Cu2MnAlSe4 in I-4; r2SCAN meta-GGA; mean Bader basin volume (Cu) 14.9 Å³; mean Bader basin volume (Mn) 14.7 Å³; mean Bader basin volume (Al) 6.5 Å³; mean Bader basin volume (Se) 31.3 Å³
bismuth scandium oxide in R3m; r2SCAN meta-GGA (remark: has imaginary modes); most imaginary phonon frequency -97 cm-1; highest phonon frequency 716 cm-1; highest longitudinal phonon frequency at gamma 671 cm-1